Within r²SCAN, the 237Np Mössbauer spectrum of Na3Li2NpO6 (space group C2/m) is found to have a Np isomer shift relative to NpAl2 of -84 mm/s, an e²qQ for Np of 28.38 mm/s, a neptunium electric field gradient (Vzz) of 14.5 ×10²¹ V/m² and an EFG asymmetry (Np) of 0.48.

The 237Np Mössbauer parameters of Li4NpO5 (space group I4/m, tetragonal) was studied in r²SCAN, where its Np isomer shift relative to NpAl2 equals -62 mm/s.